DFT results

Q: What does HSE give for BaCuLaS3 (No. 62)?
A: The a-axis lattice thermal conductivity at 300 K (BTE, HSE06) is 1.71 W/mK, the lattice thermal conductivity along the b axis at 300 K from the Boltzmann transport equation with HSE06 is 2.28 W/mK, the κL along c at 300 K (HSE06, phonon BTE) is 1.61 W/mK, the phonon MFP at 50% of cumulative κL at 300 K from the HSE06 Boltzmann transport equation is 25.3 nm, the orientation-averaged phonon thermal conductivity at 300 K excluding phonon-isotope scattering (BTE with the HSE06 hybrid functional) is 1.87 W/mK and the fractional four-phonon scattering rate Γ4/Γ_tot of heat-carrying phonons at 300 K from the HSE06 Boltzmann transport equation (BTE) is 5.8 %.

Task: estimate the r²SCAN result for Ge2S3Sc6Te (No. 12).
Answer: Vzz(Ge) -1.25 ×10²¹ V/m², asymmetry parameter η of the Ge EFG tensor 0.36, Ge quadrupolar coupling constant CQ (absolute value) 5.93 MHz, highest Ge NQR frequency 0.978 MHz, Vzz(Te) 3.20 ×10²¹ V/m² and asymmetry parameter η of the Te EFG tensor 0.08

Task: estimate the r²SCAN result for Cd3S2Se2Sn (No. 65).
Answer: lowest zone-center optical phonon frequency (negative if imaginary) 30.51 1/cm

Task: estimate the r²SCAN result for Mn substituting for Cu (MnCu) in AlCdCuTe3 (No. 8) (1-in-6 replacement) (remark: doubtful).
Answer: substitution energy 0.30 eV

Task: estimate the r²SCAN result for F7PuTl3 (No. 8).
Answer: atomic volume 20.2 Å³ per atom

Task: estimate the r²SCAN result for Sc6RhCu2 (Immm).
Answer: ρλ product along the least favorable axis 35.9 ×10⁻¹⁶ Ω m²

Task: estimate the HSE result for BaI2MgS2Sr (No. 63).
Answer: density 4.360 g/cm³, mean nearest-neighbour distance 2.870 angstrom, a 7.006 angstrom, lattice parameter b 17.59 angstrom and c-axis lattice parameter 7.012 angstrom

Task: estimate the r²SCAN result for 51R-CSi.
Answer: maximum thickness-shear electromechanical coupling coefficient k² 0.0 %, maximum effective transverse piezoelectric coefficient e31,f 0.04 C/m2 and maximum piezoelectric energy-harvesting figure of merit (FOM) 0.02 GPa

Q: What does r²SCAN give for O4PRh (No. 74)?
A: The rms displacement u_rms of Rh along [100] at T = 298 K is 0.054 angstrom, the rms displacement u_rms of Rh along [010] at T = 298 K is 0.053 angstrom, the root-mean-square displacement of rhodium along the c axis at 298 K is 0.055 angstrom, the rms displacement u_rms of P along [100] at T = 298 K is 0.062 angstrom, the rms displacement u_rms of P along [010] at T = 298 K is 0.058 angstrom and the root-mean-square displacement of phosphorus along the c axis at 298 K is 0.058 angstrom.

Q: What does r²SCAN give for Al47B98Yb2 (No. 175)?
A: The ΔEf is -0.06 eV atom⁻¹.

Task: estimate the r²SCAN+U result for AgBr8Tl2U (No. 10).
Answer: number of 6s electrons per thallium atom in filled states 2.0, centroid of the occupied Tl 6s PDOS (E_VBM = 0) -3.77 eV, number of 6p electrons per thallium atom in filled states 0.7, number of 4d electrons per silver atom in filled states 9.9, centroid of the occupied Ag 4d PDOS (E_VBM = 0) -2.00 eV and number of 6d electrons per uranium atom in filled states 2.5

Q: What does MN15-L give for AgInZr4 (No. 10)?
A: The D(E) averaged from about 0.4 eV below to about 0.4 eV above EF is 0.890 states/eV per atom.